DFT results

We ran r2SCAN+rVV10 on trigonal SrMgCdBr₆ in P3̄1c and found that its E above hull is 38 meV per atom, its cohesive energy is 3.24 eV/atom and its crystallographic density Dx is 4.25 g/cm³.

When tetragonal SrHg₃Ga in I4mm is calculated with DFT-PBEsol, the volume per atom is 24.6 Å3/atom.

When cubic TaCoPtAl in F4̄3m is calculated with MACE-MPA-0 (machine-learned potential), the ΔHf is -0.49 eV/atom.

When L12 Pt₃Al ((111) in-plane biaxial strain of +2%, no out-of-plane cell relaxation) is calculated with AM05, the DOS within ~0.2 eV of EF is 0.727 states/eV per atom and the mean magnitude of the group velocity on the Fermi surface is 3.731 10⁵ m/s.

We ran DFT (r2SCAN) on tetragonal MgHf₂Mo in P4/mmm and found that its Im ε_inter at ħω = 0.5 eV is 64, its Im ε_inter at ħω = 0.75 eV is 30, its Im ε_inter at ħω = 1 eV is 17, its Im ε_inter at ħω = 1.25 eV is 21, its Im ε_inter at ħω = 1.5 eV is 28 and its Im ε_inter at ħω = 2 eV is 19.

We ran PBEsol on HSE06 bands + spin-orbit coupling on valence-band holes in chalcopyrite CuBS₂ (remark: The power factor isn't converged with the carriers' mesh of wavevectors) and found that its DOS effective mass including valley degeneracy at 300 K is 0.79 mₑ, its 300 K effective density of states of the band is 1.8 ×10¹⁹ per cm³, its S (model, 1e18 cm⁻³, 300 K) is 420 μV/K, its modeled maximum power factor at 300 K is 33 μW/(cm K²), its electronic part of the relative permittivity (εel) is 7.30 and its total dielectric constant (electronic + ionic) is 8.5.

We ran r2SCAN+U on orthorhombic NiWO(PO₄)₂ in Pnma and found that its saturation magnetisation μ_0M_s is 0.14 T.

When TaW7 in P4/mmm is calculated with DFT (r2SCAN), the average linear CTE at 1000 K is 4.5 ppm/°C and the average linear CTE at 1300 K is 4.5 ppm/°C.